Task: estimate the DFT-r2SCAN result for Mo₄RhB₄ (C2/m).
Answer: decomposition energy (negative if stable) 27 meV/atom

Q: What does DFT-r2SCAN give for YCuMg3S5 (C2/m)?
A: The decomposition energy (negative if stable) is 35 meV/atom.

Q: What does DFT-r2SCAN give for ZrSnSe₄ (P3̄m1)?
A: The decomposition energy (negative if stable) is 0 meV/atom.

Task: estimate the DFT-r2SCAN result for LaSc₃Si₃ (Cc).
Answer: decomposition energy (negative if stable) 50 meV/atom, energy of cohesion 5.07 eV/atom and electronic DOS g(EF) 0.79 per eV per atom